* (110)-oriented Mo9Se11 surface (space group #63), terminated by Se (out of MoSe3) over Se, 2 Mo, MoSe2 (out of MoSe3) and Mo: r2SCAN surface energy 0.43 J/m2
* (0001)-oriented BiRu2O6 surface (space group #162), terminated by a half layer of Bi over 3 O: r2SCAN surface energy 0.66 J/m2
* (100)-oriented CsRbSb2S4 surface (space group #5), 15.8-Å-thick slab: HSEsol (remark: doubtful: it includes the strain energy of another functional's geometry) surface energy 0.17 J/m2
* (301)-oriented K2HgSiO4 surface (space group #82): r2SCAN surface energy 0.53 J/m2
* (110)-oriented Ca2RhPtZn surface (space group #44), terminated by a half layer of Zn over Ca: r2SCAN surface energy 1.12 J/m2
* dhcp La (space group P63/mmc), (0001) surface: r2SCAN surface energy 0.74 J/m2
* (100)-oriented AuCu2NiSn2 surface (space group #12), 6.5-Å-thick slab: PBEsol surface energy 0.92 J/m2
* Na2Mg2NiH6 (space group Pnma), (101) surface, ending in Na over NaH2: r2SCAN surface energy 0.48 J/m2
* Ca5Al2Sb6 (space group Pbam), (110) surface: r2SCAN surface energy 0.63 J/m2
* (11-1)-oriented La2NiHfO6 surface (space group #14): r²SCAN+U surface energy 1.38 J/m2
* (10-12)-oriented BaGe3 surface (space group #194): r²SCAN+rVV10 surface energy 0.54 J/m2
* (11-20)-oriented MgYbGa4 surface (space group #187), 6.5-Å-thick slab: HSE12s (remark: doubtful: it includes the strain energy of another functional's geometry) surface energy 0.86 J/m2
* (11-20)-oriented Mn2Fe4Ni surface (space group #166), 4.8-Å-thick slab: MEAM (force field) surface energy 2.04 J/m2
* (001)-oriented LiSnTe2 surface (space group #15): r2SCAN surface energy 0.23 J/m2
* NaPb2S3 (space group Immm), (101) surface: r2SCAN surface energy 0.35 J/m2
* (110)-oriented Al2SbP surface (space group #122): r2SCAN surface energy 0.79 J/m2
* Cu4WO5 (space group I-4), (101) surface: r²SCAN+U surface energy 0.51 J/m2
* (100)-oriented LaAuInGa2 surface (space group #44), 4.3-Å-thick slab: r2SCAN surface energy 0.93 J/m2
* (113)-oriented TiVFe6 surface (space group #123): r2SCAN surface energy 2.54 J/m2
* Ba3Ca (space group P-6m2), (11-20) surface, 4.2 Å film: HSE06 (remark: doubtful: it includes the strain energy of another functional's geometry) surface energy 0.32 J/m2
* (110)-oriented Zr2AuZn surface (space group #123), 6.6-Å-thick slab: r²SCAN+SOC surface energy 1.57 J/m2
* (120)-oriented PbZrO3 surface (space group #62): r2SCAN surface energy 1.06 J/m2
* (112)-oriented orthorhombic CrVO4 surface (space group #63): r²SCAN+U+rVV10 surface energy 1.21 J/m2
* (001)-oriented MgGa2GeN4 surface (space group #121), terminated by a half layer of Ga over 2 N: r2SCAN surface energy 3.05 J/m2